When HfPd5 (F-43m) is calculated with PBE, the unit cell volume (24 atoms) is 395.1 Å³ and the volume per atom is 16.46 Å³. We ran r2SCAN+rVV10 on Ta8WOsSb2 (P4mm) and found that its unit cell volume (Z = 1) is 223.3 Å³ and its volume per atom is 18.61 Å³. When HfTiNb2Se8 (C2/m) is calculated with optPBE-vdW, the unit-cell volume is 567.8 Å³ and the number of atoms in the cell is 24. We ran r2SCAN+rVV10 on RbLiMnTe2 (I-4m2) and found that its cell volume V is 300.8 Å³ and its number of formula units Z is 2. We ran SOGGA11 on Ag3PS4 (P-43m) and found that its unit cell volume (8 atoms) is 196.3 Å³. We ran PBEsol on BaCuGe3 (Fmm2) and found that its unit cell volume (Z = 4) is 409.7 Å³. We ran MACE-MPA-0 (machine-learned potential) on InAlO3 (R32) and found that its cell volume (hexagonal axes, 30 atoms) is 325.4 Å³. We ran PET-MAD-S 1.6 (machine-learned potential) on HfSi2 (P6/mmm) and found that its conventional cell volume is 48.06 Å³ and its number of formula units Z is 1. We ran r2SCAN+U+rVV10 on NiFe2O4 (P4122) and found that its conventional cell volume is 289.5 Å³ and its number of atoms in the cell is 28. When CsC (Immm) is calculated with PBEsol, the volume of the unit cell (8 atoms) is 267.8 Å³. When Ba2CaNBi (P4/mmm) is calculated with PET-OMAD-S (machine-learned potential), the unit cell volume is 149.7 Å³ and the number of atoms in the cell is 5. We ran r2SCAN on Be5(BF4)2F8 (P-4) and found that its unit cell volume is 444.4 Å³ and its number of formula units Z is 1. When Sr2ZnAl (P21/m) is calculated with r2SCAN, the unit cell volume is 259.3 Å³, the number of atoms in the cell is 8 and the volume per atom is 32.41 Å³. When BaBi2 (C2/m) is calculated with MACE-MPA-0 (machine-learned potential), the volume of the conventional unit cell is 480.8 Å³ and the number of atoms in the cell is 12. We ran r2SCAN on Zr2VN3 (Immm) and found that its volume of the unit cell (12 atoms) is 135.8 Å³ and its volume per atom is 11.32 Å³. When InGaBAlSb4 (Pm) is calculated with BLYP, the unit-cell volume (Z = 1) is 245.1 Å³.